{"compound": "orthorhombic ZnPdLa", "space_group": "Pnma", "method": "r2SCAN", "cell volume V (Z = 4) [Å³]": 258.4}
{"compound": "orthorhombic CuAu7", "space_group": "Fmmm", "method": "LDA", "cell volume V (32 atoms) [Å³]": 518.0}
{"compound": "tetragonal In2CO", "space_group": "I-42d", "method": "r2SCAN", "cell volume V (16 atoms) [Å³]": 262.2}
{"compound": "orthorhombic Al5Ag3", "space_group": "Amm2", "method": "HISS", "cell volume V (Z = 2) [Å³]": 265.8}
{"compound": "PtNi3GeSi3", "space_group": "Pm", "method": "SevenNet-l3i5 (machine-learned potential)", "cell volume V [Å³]": 106.2, "number of atoms in the cell": 8}
{"compound": "orthorhombic Cr2ZrSe", "space_group": "Cmcm", "method": "HSE06", "remark": "not the ground state; doubtful", "cell volume V [Å³]": 251.3, "number of atoms in the cell": 16}
{"compound": "orthorhombic AlIn4SbAs6", "space_group": "C222", "method": "PET-OMAD-S (machine-learned potential)", "cell volume V (Z = 2) [Å³]": 673.7, "volume per atom [Å³]": 28.07}
{"compound": "trigonal SnGe2Te3", "space_group": "P-3m1", "method": "PET-OMat-S (machine-learned potential)", "cell volume V (6 atoms) [Å³]": 173.4}
{"compound": "TiSiC2", "space_group": "P3m1", "method": "PBEsol", "cell volume V (4 atoms) [Å³]": 45.90}
{"compound": "orthorhombic AlNi2As", "space_group": "Pmn2_1", "method": "LDA", "cell volume V (8 atoms) [Å³]": 101.1}
{"compound": "HfTi3Bi2P2", "space_group": "P3m1", "method": "MACE-MPA-0 (machine-learned potential)", "cell volume V (8 atoms) [Å³]": 155.2}
{"compound": "hexagonal Zr2CSb", "space_group": "P6_3/mmc", "method": "PBEsol", "cell volume V [Å³]": 139.9, "number of atoms in the cell": 8}
{"compound": "rhombohedral NiTiSi4", "space_group": "R-3m", "method": "PET-OMat-S (machine-learned potential)", "cell volume V (hexagonal axes) [Å³]": 267.2, "number of formula units Z": 3}
{"compound": "hexagonal Ta3SeI7", "space_group": "P6_3mc", "method": "r2SCAN+rVV10", "cell volume V [Å³]": 680.9, "number of atoms in the cell": 22}
{"compound": "tetragonal Cu2LiAu", "space_group": "P4/mmm", "method": "HSE06", "cell volume V (Z = 1) [Å³]": 53.90}
{"compound": "tetragonal SnMg2S4", "space_group": "I-4", "method": "r2SCAN", "cell volume V [Å³]": 347.5, "number of formula units Z": 2}